Calculated properties

[r2SCAN] Ba5 Ca2 Sr2 [P-1, no. 2]: density = 3.02 g/cm³
[r2SCAN] GdH3 [P-3c1] (remark: has imaginary modes; may be too low, without LO-TO splitting): highest phonon frequency ω_max = 1375 cm^-1
[r2SCAN] Sc3Ni2CuAl3 [P-62m]: reflectance at 450 nm = 55 %, reflectance at 550 nm = 58 %, reflectance at 633 nm = 56 %, reflectance at 650 nm = 55 %
[r2SCAN] Ca3Au2Ge4 [C2/m]: density of states at the Fermi level = 0.40 per eV per atom
[optB88-vdW] ordered MgS0.5Se0.5 [R-3m, no. 166]: cell volume per atom = 19.6 Å³ per atom
[TASK] C1 Mo2 Si1 [P-6m2, no. 187]: density of electronic states g(E) within roughly 0.4 eV on either side of the Fermi level = 0.437 states/eV per atom
[DD-r2SCANH with spin-orbit coupling] As1 O3 Sc1 [R-3, no. 148]: theoretical E_gap = 5.28 eV
[r2SCAN+U shifted to the HSE06 gap] Ca2 Cr1 Hf1 O6 [P21/c, no. 14]: nb(589 nm) = 2.26, refractive index at 589 nm for light polarized at 9° to a = 2.35, refractive index at 589 nm nearly normal to the ab plane = 2.47